First-principles data

B$_6$Ni$_3$Tb$_2$ in #65
functional: DFT (r2SCAN)
net magnetisation without the 4f contribution: 0.57 μB per formula unit
magnetic polarization J with 4f moments omitted: 0.057 T
percent spin polarization at the Fermi level excluding 4f moments: 18

Pb6SeS5 in P-62m
functional: MACE-MPA-0 (machine-learned potential)
formation energy from the elements: -0.50 eV atom⁻¹

CuRh$_3$ in #12
functional: DFT (r2SCAN)
interband part of Im ε(ω) at a photon energy of 3 eV: 15
interband part of Im ε(ω) at a photon energy of 5 eV: 4.7

HfS$_3$SeZr in #6, under uniaxial strain of +2% in the [001] direction, other dimensions fixed
functional: HSE06+D3
theoretical direct band gap: 1.748 eV
E$_{strain}$: 3.766 meV/atom
uniaxial stress (+ tensile, − compressive): 2.569 GPa

Sr2Pt2Al in Immm
functional: DFT (r2SCAN)
density of states at the Fermi level: 0.38 per eV per atom

C$_2$GaHf$_4$ in #63
functional: DFT (r2SCAN)
density ρ: 12.19 g/cm^3
energy relative to the most stable decomposition products: 35 meV/atom
atomization energy per atom: 7.05 eV atom⁻¹
DOS(E$_F$): 0.41 per eV per atom

LaPt2Zn4 in P42/mnm
functional: DFT (r2SCAN)
11 component of the elastic stiffness tensor in Voigt notation: 132 GPa
12 component of the elastic stiffness tensor in Voigt notation: 96.9 GPa
13 component of the elastic stiffness tensor in Voigt notation: 99.7 GPa
33 component of the elastic stiffness tensor in Voigt notation: 169 GPa
44 component of the elastic stiffness tensor in Voigt notation: 29.7 GPa
66 component of the elastic stiffness tensor in Voigt notation: 35.4 GPa

AuIr$_2$La$_2$ in #71
functional: DFT (r2SCAN)
electric field gradient (EFG) V$_{zz}$ at lanthanum nuclei: 9.39 ×10²¹ V/m²
La NQCC (absolute value): 46.8 MHz
highest ν$_{NQR}$(La): 9.74 MHz

CdCu$_2$S$_4$Si in #121
functional: DFT (r2SCAN)
static dielectric constant: 9.5

4H-SeZn in #186, electrons in the conduction band
functional: r²SCAN+SOC
Seebeck coefficient at 900 K and a carrier concentration of 1e+18 cm⁻³: -379 μV/K
Seebeck coefficient at 900 K and a carrier concentration of 1e+19 cm⁻³: -193 μV/K
Seebeck coefficient at 900 K and a carrier concentration of 1e+20 cm⁻³: -67 μV/K

half-Heusler IrSbZr
functional: DFT (r2SCAN)
remark: without LO-TO splitting
highest phonon wavenumber at q = 0 (without LO–TO splitting): 202 cm-1

BaSrGaGeN in P21/m, holes
functional: r²SCAN+SOC
remark: The undoped crystal's own electrons and holes change the coefficient by 10 μV/K or more up to 10¹⁹ per cm³ at 300 K, up to 10²⁰ at 600 K and up to 10²⁰ at 900 K, and the second set's often at heavier doping and lower temperature too. Those values hang on the gap, and on giving electrons and holes the same relaxation time. r2SCAN usually makes a gap too narrow. HSE06 gives these bands a gap of 0.37 eV
Seebeck coefficient at 900 K and a carrier concentration of 1e+18 cm⁻³: 73 μV/K
Seebeck coefficient at 900 K and a carrier concentration of 1e+19 cm⁻³: 86 μV/K
Seebeck coefficient at 900 K and a carrier concentration of 1e+20 cm⁻³: 143 μV/K
Seebeck coefficient at 900 K and a carrier concentration of 1e+21 cm⁻³: 53 μV/K

Ni$_2$Pt$_3$Rh$_4$ in #12
functional: DFT (r2SCAN)
Ni 3d PDOS per atom integrated over occupied states: 8.7
centroid of the occupied Ni 3d PDOS (E$_F$ = 0): -2.21 eV
Rh 4d PDOS per atom integrated over occupied states: 8.2
centroid of the occupied Rh 4d PDOS (E$_F$ = 0): -2.89 eV
Pt 5d PDOS per atom integrated over occupied states: 8.9
centroid of the occupied Pt 5d PDOS (E$_F$ = 0): -3.82 eV

Ga$_2$LaNi$_3$ in #191
functional: DFT (r2SCAN)
energy width ΔE of the hyperbolic window: 0.00 eV
avg. Im ε$_{inter}$ for λ from 800 to 2500 nm: 30

TiMnRh2 in P4/mmm
functional: PBEsol+DMFT
largest long-lived d-shell local moment in the paramagnetic state: 3.971 μ_B
highest instantaneous on-site magnetic moment of the d electrons: 4.066 μ_B

Cu$_2$HgS$_2$Se$_2$Si in #42
functional: DFT (r2SCAN)
11 component of the elastic stiffness tensor in Voigt notation: 108 GPa
12 component of the elastic stiffness tensor in Voigt notation: 37.1 GPa
13 component of the elastic stiffness tensor in Voigt notation: 61.0 GPa
22 component of the elastic stiffness tensor in Voigt notation: 133 GPa
23 component of the elastic stiffness tensor in Voigt notation: 58.0 GPa
33 component of the elastic stiffness tensor in Voigt notation: 90.3 GPa